| crystal | symmetry | case | method | result |
|---|---|---|---|---|
| BiGaSe3 | Ama2, #40 | - | r2SCAN+rVV10 shifted to the HSE06 gap | zero-frequency electronic refractive index 3.01; electronic dielectric constant 9.04; n(589 nm) 3.51; double refraction at long wavelengths 0.040; Δn at 589 nm 0.138; direct absorption onset at α = 1 μm⁻¹ 2.26 eV |
| ordered PtIn1.5Al0.5 | Ibam, #72 | - | r²SCAN | density ρ 10.19 g/cm³; ΔE vs. competing phases 30 meV atom⁻¹; cohesive energy per atom 4.36 eV/atom; Fermi-level density of states 0.35 per eV per atom |
| ordered Sn0.25Ge0.75Te | R3m, #160 | - | r2SCAN+rVV10 | occupation n_5s per Sn atom 1.8; occupied Sn 5s band centre relative to the VBM -6.66 eV; occupation n_5p per Sn atom 2.1; occupation n_4s per Ge atom 1.9; occupied Ge 4s band centre relative to the VBM -7.97 eV; occupation n_4p per Ge atom 2.2 |
| ZrFe4Si2 | Pnnm, #58 | (0 1 0) slab, terminated by Zr over Fe and, on the other side, terminated by Fe over Fe and Si | r²SCAN | average surface formation energy 2.33 J/m2; half the trace of the mean surface stress tensor (tensile positive) 0.9 N/m |